Computed values

HSE06 gives cubic InRu2W (space group Fm-3m) a cell volume V (16 atoms) of 244.7 Å³. r2SCAN+rVV10 predicts that monoclinic Ga2I4Sr (space group C2/m) has a cell volume V (14 atoms) of 528.6 Å³. r2SCAN predicts that tetragonal Ag3CuMg4Sb4 (space group I-42m) has a cell volume V (Z = 2) of 532.3 Å³ and a volume per atom of 22.18 Å³. r2SCAN+U gives tetragonal Ca2MoNiO6 (space group P4/mmm) a cell volume V of 117.7 Å³ and a number of atoms in the cell of 10. PET-OMAD-S (machine-learned potential) gives rhombohedral AgRhSe2 (space group R-3m) a cell volume V (hexagonal axes, Z = 3) of 223.8 Å³. SevenNet-l3i5 (machine-learned potential) predicts that rhombohedral GaInMgO4 (space group R3m) has a cell volume V (hexagonal axes) of 253.5 Å³ and a number of formula units Z of 3. r2SCAN predicts that tetragonal AuCoSn4 (space group P4/mmm) has a cell volume V of 132.9 Å³, a number of atoms in the cell of 6 and a volume per atom of 22.15 Å³. rev-vdW-DF2 gives trigonal Sb4Se7Si (space group P-3m1) a cell volume V of 311.5 Å³ and a number of atoms in the cell of 12. PBE+U gives rhombohedral Fe2O8P2Sr (space group R-3) a cell volume V (hexagonal axes, Z = 3) of 470.3 Å³ and a volume per atom of 12.06 Å³. r2SCAN gives Li2AsPS6 (space group Cm) a cell volume V of 430.6 Å³ and a number of formula units Z of 2. AM05 predicts that Rb2CuCl4 (space group Cmce) has a cell volume V (28 atoms) of 816.2 Å³ and a volume per atom of 29.15 Å³. r2SCAN gives tetragonal AsSiV (space group P4/nmm) a cell volume V (6 atoms) of 85.44 Å³ and a volume per atom of 14.24 Å³. r2SCAN predicts that RbBa4B3N6 (space group Im-3m) has a cell volume V of 540.1 Å³, a number of atoms in the cell of 28 and a volume per atom of 19.29 Å³. HSE06 gives Nb4Co3Ni3Al2 (space group Pm) a cell volume V (12 atoms) of 156.2 Å³. HSE06 gives Ba3Ca2Nb4O15 (space group P3m1) a cell volume V (24 atoms) of 328.2 Å³. r2SCAN gives tetragonal Au12Cr2Mo (space group I4/m) (remark: doubtful) a cell volume V of 515.3 Å³ and a number of formula units Z of 2. HSEsol predicts that orthorhombic IrMo3Nb3Ru (space group Pmm2) has a cell volume V (8 atoms) of 124.8 Å³. r2SCAN gives trigonal AuCu5Sn6 (space group P-3m1) a cell volume V of 231.9 Å³ and a number of formula units Z of 1. vdW-DF3-opt2 gives PbSb2Te4 (space group R-3m) a cell volume V (hexagonal axes, 21 atoms) of 694.3 Å³. MACE-MPA-0 (machine-learned potential) predicts that spinel cadmium indium sulfide has a cell volume V (Z = 8) of 1326 Å³ and a volume per atom of 23.68 Å³. r2SCAN predicts that tetragonal BiOS (space group I4/mmm) has a cell volume V of 226.8 Å³ and a number of formula units Z of 4. MS0 gives orthorhombic SnS (tin(II) sulfide) (space group Pnma) a cell volume V of 200.3 Å³, a number of formula units Z of 4 and a volume per atom of 25.03 Å³. r2SCAN predicts that rhombohedral BeMgN4W2 (space group R3m) has a cell volume V (hexagonal axes, 24 atoms) of 223.9 Å³. PET-MAD-S 1.6+D3(BJ) (machine-learned potential) gives In4N3P (space group Cm) a cell volume V of 280.7 Å³ and a number of formula units Z of 2.